* YRhIrGe2 (space group I-4m2): DFT (r2SCAN) spectral reflectance R(λ) at 450 nm 43 %, spectral reflectance R(λ) at 550 nm 46 %, spectral reflectance R(λ) at 633 nm 51 %, spectral reflectance R(λ) at 650 nm 51 %
* InAl3N3P (space group Amm2): DFT (LDA) calculated band-gap energy 0.0 eV